Computed values

| compound | space group | method | remark | Pugh's ductility index (B/G) | speed of longitudinal sound waves [km/s] | S-wave velocity V_S [km/s] | mean acoustic wave velocity [km/s] | θ_Debye [K] | κ_ph,min [W m-1 K-1] |
|---|---|---|---|---|---|---|---|---|---|
| SrCaAu4 | P6/mmm, no. 191 | r2SCAN meta-GGA | metallic, and in good metals electrons carry most of the heat | 3.68 | 2.87 | 1.28 | 1.45 | 149 | 0.36 |
| SrMgIrZn | R3m, no. 160 | r2SCAN meta-GGA | metallic, and in good metals electrons carry most of the heat | 2.50 | 3.66 | 1.87 | 2.10 | 218 | 0.50 |
| Y2Si | Cmcm, no. 63 | r2SCAN meta-GGA | metallic, and in good metals electrons carry most of the heat | 1.65 | 5.13 | 2.97 | 3.30 | 331 | 0.70 |
| Ni7Pd5 | C2/m, no. 12 | r2SCAN meta-GGA | metallic, and in good metals electrons carry most of the heat | 2.80 | 5.14 | 2.53 | 2.84 | 363 | 1.0 |
| ZrNbMn | Imma, no. 74 | r2SCAN meta-GGA | metallic, and in good metals electrons carry most of the heat | 2.00 | 5.15 | 2.82 | 3.15 | 356 | 0.87 |
| KCdIrCl6 | P312 | r2SCAN+rVV10 | - | 2.46 | 3.03 | 1.55 | 1.74 | 173 | 0.38 |
| Na6PbI8 | Fm-3m, no. 225 | r2SCAN+rVV10 | - | 1.71 | 2.61 | 1.50 | 1.66 | 152 | 0.29 |
| TmCo12B6 | R-3m, no. 166 | r2SCAN meta-GGA | metallic, and in good metals electrons carry most of the heat | 1.90 | 6.60 | 3.67 | 4.09 | 571 | 1.7 |
| AuAsTe | Pca21 | r2SCAN+rVV10 | - | 2.02 | 2.78 | 1.52 | 1.70 | 171 | 0.37 |
| Ni7SbP2 | I4/mmm | r2SCAN meta-GGA | metallic, and in good metals electrons carry most of the heat | 3.11 | 5.83 | 2.76 | 3.11 | 404 | 1.2 |
| Nb2Ru2In | Cmcm | r2SCAN meta-GGA | metallic, and in good metals electrons carry most of the heat | 2.19 | 5.75 | 3.06 | 3.42 | 401 | 1.0 |
| Cu3Au2Al2 | C2/m, no. 12 | r2SCAN meta-GGA | metallic, and in good metals electrons carry most of the heat | 3.18 | 4.38 | 2.06 | 2.32 | 286 | 0.81 |